First-principles data

r²SCAN+rVV10 gives AgBiSnSe3 (P21/m) a CBM effective mass of 0.27 m0. r²SCAN+rVV10 gives CaSO4·2H2O gypsum a CBM effective mass of 0.55 m0. r2SCAN gives CeWO5 (C2/c) a CBM effective mass of 2.00 m0. r²SCAN+U+rVV10 gives Cs4KCr3Cl12 (I4/mmm) a CBM effective mass of 0.79 m0. SOGGA gives NaCa2SbO (P4/mmm) a CBM effective mass of 0.13 m0. r2SCAN predicts that LiPdGeO4 (Imma) has a CBM effective mass of 0.94 m0. PBEsol gives MnHfF6 (R-3) (remark: doubtful) a CBM effective mass of 2.06 m0. HSE06+D3 predicts that TeAsI (C2/m) has a CBM effective mass of 0.24 m0. r2SCAN gives CaTiWO6 (P-31c) a CBM effective mass of 13.00 m0. HSE06 predicts that NaLiTa2O6 (R3) (1 + 1 superlattice) has a CBM effective mass of 0.86 m0. r2SCAN gives MgAg2GeTe4 (Ama2) (remark: doubtful: the gap is so narrow that the bands may be inverted) a CBM effective mass of 0.12 m0. r²SCAN+U+rVV10 predicts that NaWCl6 (C2/c) has a CBM effective mass of 2.50 m0. r2SCAN predicts that YOF (Fddd) has a CBM effective mass of 0.58 m0. r²SCAN+rVV10 predicts that CuMn2NbO6 (R3) has a CBM effective mass of 1.86 m0. PBEsol+D3(BJ) gives NaSrHgBi (F-43m) (-1.5% biaxial strain in the (001) plane) (remark: doubtful: the gap is so narrow that the bands may be inverted) a CBM effective mass of 0.16 m0. r²SCAN+rVV10 predicts that ZrF4·3H2O (P21/c) has a CBM effective mass of 8.80 m0.